Simulation summary

V3C2 in Cmcm was studied in r²SCAN, where its interband ε2 (0.5 eV) equals 57, its interband ε2 (0.75 eV) equals 49, its interband ε2 (1 eV) equals 44, its interband ε2 (1.25 eV) equals 37, its interband ε2 (1.5 eV) equals 33 and its interband ε2 (2 eV) equals 24. La2IrGe2 in I41/amd, No. 141 was studied in r²SCAN, where its volume equals 24.5 Å³ per atom. CsCaAs in P4/nmm, No. 129 was studied in r2SCAN+rVV10, where its volume equals 36.3 Å³ per atom. Sr2PdAuGa4 in Amm2 was studied in r²SCAN, where its states at the Fermi level per eV per atom of its element (Sr 4d) equals 0.39, its states at the Fermi level per eV per atom of its element (Pd 4d) equals 0.19, its states at the Fermi level per eV per atom of its element (Au 5d) equals 0.088, its states at the Fermi level per eV per atom of its element (Ga 4s) equals 0.056 and its states at the Fermi level per eV per atom of its element (Ga 4p) equals 0.41. The (010) surface of Rh11PdIn20Ga4Te4 in Amm2 was studied in r²SCAN, where its surface energy equals 0.99 J/m². Within GAM, IrAl8 in I4/mmm, No. 139 is found to have a volume of 14.9 Å³ per atom. LaMg5Ni2 in Immm was studied in r²SCAN, where its reflectance (450 nm) equals 68 %, its reflectance (550 nm) equals 64 %, its reflectance (633 nm) equals 63 % and its reflectance (650 nm) equals 63 %. Sr2RhIrZn6 in R-3m, No. 166 was studied in r²SCAN, where its volume equals 21.3 Å³ per atom.